Calculated properties

Al9BaFe2 (P6/mmm); DFT-r2SCAN; phonon free energy Fph(50 K): 43 meV per atom; phonon free energy Fph(100 K): 41 meV per atom; phonon free energy Fph(200 K): 28 meV per atom; phonon free energy Fph(298 K): 5 meV per atom; phonon free energy Fph(600 K): -104 meV per atom; phonon free energy Fph(1000 K): -309 meV per atom
In3Sc3Se8Zr (R-3m); r2SCAN+rVV10; phonon free energy Fph(50 K): 23 meV per atom; phonon free energy Fph(100 K): 17 meV per atom; phonon free energy Fph(200 K): -8 meV per atom; phonon free energy Fph(298 K): -45 meV per atom; phonon free energy Fph(600 K): -202 meV per atom; phonon free energy Fph(1000 K): -469 meV per atom
BiMnSe2I (C2/m); r2SCAN+rVV10; phonon free energy Fph(50 K): 19 meV per atom; phonon free energy Fph(100 K): 11 meV per atom; phonon free energy Fph(200 K): -18 meV per atom; phonon free energy Fph(298 K): -59 meV per atom; phonon free energy Fph(600 K): -228 meV per atom; phonon free energy Fph(1000 K): -513 meV per atom
B8La2O15 (P2/c); DFT-r2SCAN; phonon free energy Fph(50 K): 117 meV per atom; phonon free energy Fph(100 K): 117 meV per atom; phonon free energy Fph(200 K): 113 meV per atom; phonon free energy Fph(298 K): 104 meV per atom; phonon free energy Fph(600 K): 52 meV per atom; phonon free energy Fph(1000 K): -64 meV per atom